| compound | space group | case | theory | remark | enthalpy of formation [eV per atom] |
|---|---|---|---|---|---|
| MgTiAuPd | No. 216 | - | PET-MAD-S 1.6 (machine-learned potential) | - | -0.5 |
| KNaIn2Si2 | No. 99 | - | HSE | - | 0.0 |
| K3MoS3 | No. 12 | - | r2SCAN+rVV10 | - | -1.2 |
| RuBC | Pmm2 | 1 + 1 superlattice | RPA@r2SCAN | - | 0.4 |
| Ba2GeSb2 | No. 12 | - | r2SCAN+rVV10 | - | -0.9 |
| Li2Ba2UN4 | No. 12 | - | r²SCAN | - | -1.0 |
| C16H4Cl4P4 | No. 2 | - | HSE06+D3(BJ) | doubtful: it includes the strain energy of another functional's geometry | 0.2 |
| Cu2ZnSiSe3S | No. 8 | - | HSE | - | -0.6 |
| Na4FeAl3O8 | No. 1 | - | r²SCAN | - | -2.5 |
| Y4AuSe3 | No. 65 | - | r²SCAN | - | -1.8 |
| Li2Ni5Si | Pbam | - | r²SCAN | - | -0.2 |
| Mg2Cd2ZnS5 | No. 1 | P1 order with 60% unlike pairs | mBEEF | doubtful: it includes the strain energy of another functional's geometry | -1.1 |
| Zn2Nb2Se5 | No. 1 | - | r2SCAN+rVV10 | - | -0.9 |
| CoPt9Al2 | P4/mmm | - | r²SCAN | - | -0.5 |
| HfPdCuSi2 | No. 119 | - | AM05 | - | -0.7 |
| Zr6MnAl2 | No. 189 | - | r²SCAN | - | -0.2 |
| silicon | No. 12 | - | r²SCAN | - | 0.1 |
| ThFe2Si2 | No. 139 | - | GGA-PBEsol | - | -0.8 |
| KYHgS3 | Cmcm | - | r2SCAN+rVV10 | - | -1.5 |
| Tb2SnS5 | No. 55 | - | r²SCAN | - | -1.7 |
| CsKNa2Te2 | No. 164 | - | GGA-PBEsol | - | -1.0 |
| CaYCu2Ge2 | P-3m1 | - | r²SCAN | - | -0.6 |
| CsLiMgTe2 | No. 119 | - | WC | - | -1.1 |
| TaNiGe | P-62m | - | PET-OMat-S (machine-learned potential) | - | -0.3 |
| K2HSBr | No. 11 | - | GGA-PBEsol | - | -1.2 |
| HfSnS4 | P21/m | - | DFT-LDA | doubtful: it includes the strain energy of another functional's geometry | -1.1 |
| La2MgNiO5 | No. 11 | - | r2SCAN+U | - | -3.0 |
| RuGe | No. 221 | - | r²SCAN | - | -0.2 |
| Eu4OI6 | No. 186 | - | r2SCAN+rVV10 | - | -2.1 |
| BaCm2Si2S8 | No. 9 | - | r²SCAN | - | -1.7 |
| Sr3Pt7In2 | No. 166 | - | r²SCAN | - | -0.8 |
| CoPdSi2 | No. 26 | - | optB86b-vdW | - | -0.5 |